DFT (r2SCAN) predicts that Al₂₇Zr₇₃ metallic glass (remark: a learned potential made the glass; this method failed its lab check) has a thermal conductivity at 600 K of 9.08 W m-1 K-1.
DFT (r2SCAN) predicts that amorphous W80Cu15P5 (remark: a learned potential made the glass; this method failed its lab check) has a thermal conductivity at 100 K of 2.10 W m-1 K-1, a thermal conductivity at 150 K of 2.98 W m-1 K-1, a thermal conductivity at 200 K of 3.83 W m-1 K-1, a thermal conductivity at 250 K of 4.66 W m-1 K-1, a thermal conductivity at 400 K of 7.15 W m-1 K-1 and a thermal conductivity at 500 K of 8.83 W m-1 K-1.
DFT (r2SCAN) predicts that Al₄₅Ca₅₅ metallic glass (remark: a learned potential made the glass; this method failed its lab check) has a thermal conductivity at 100 K of 1.34 W m-1 K-1, a thermal conductivity at 150 K of 1.87 W m-1 K-1, a thermal conductivity at 200 K of 2.38 W m-1 K-1, a thermal conductivity at 250 K of 2.87 W m-1 K-1, a thermal conductivity at 400 K of 4.33 W m-1 K-1 and a thermal conductivity at 500 K of 5.33 W m-1 K-1.
DFT (r2SCAN) predicts that amorphous Nb25Ni25Ti25Zr25 (remark: a learned potential made the glass; this method failed its lab check) has a thermal conductivity at 100 K of 2.22 W m-1 K-1, a thermal conductivity at 150 K of 3.13 W m-1 K-1, a thermal conductivity at 200 K of 3.99 W m-1 K-1, a thermal conductivity at 250 K of 4.84 W m-1 K-1, a thermal conductivity at 400 K of 7.40 W m-1 K-1 and a thermal conductivity at 500 K of 9.12 W m-1 K-1.
DFT (r2SCAN) predicts that Al₁₂Pd₁₇W₅₁Y₂₀ metallic glass (remark: a learned potential made the glass; the alloy has partly unmixed; this method failed its lab check) has a thermal conductivity at 100 K of 1.62 W m-1 K-1, a thermal conductivity at 150 K of 2.28 W m-1 K-1, a thermal conductivity at 200 K of 2.90 W m-1 K-1, a thermal conductivity at 250 K of 3.52 W m-1 K-1, a thermal conductivity at 400 K of 5.40 W m-1 K-1 and a thermal conductivity at 500 K of 6.70 W m-1 K-1.
DFT (r2SCAN) gives Pd₀.₈Si₀.₂ metallic glass (remark: a learned potential made the glass; this method failed its lab check) a thermal conductivity at 600 K of 16.9 W m-1 K-1.
DFT (r2SCAN) gives Al₁₂P₁₇W₅₁Y₂₀ metallic glass (remark: a learned potential made the glass; the alloy has partly unmixed; this method failed its lab check) a thermal conductivity at 100 K of 1.37 W m-1 K-1, a thermal conductivity at 150 K of 1.93 W m-1 K-1, a thermal conductivity at 200 K of 2.47 W m-1 K-1, a thermal conductivity at 250 K of 3.00 W m-1 K-1, a thermal conductivity at 400 K of 4.64 W m-1 K-1 and a thermal conductivity at 500 K of 5.75 W m-1 K-1.
DFT (r2SCAN) predicts that Ni₃₅Zr₆₅ metallic glass (remark: a learned potential made the glass; this method failed its lab check) has a thermal conductivity at 600 K of 9.73 W m-1 K-1.
DFT (r2SCAN) gives amorphous W52Ta26Si15P7 (remark: a learned potential made the glass; this method failed its lab check) a thermal conductivity at 100 K of 1.76 W m-1 K-1, a thermal conductivity at 150 K of 2.49 W m-1 K-1, a thermal conductivity at 200 K of 3.20 W m-1 K-1, a thermal conductivity at 250 K of 3.90 W m-1 K-1, a thermal conductivity at 400 K of 6.02 W m-1 K-1 and a thermal conductivity at 500 K of 7.49 W m-1 K-1.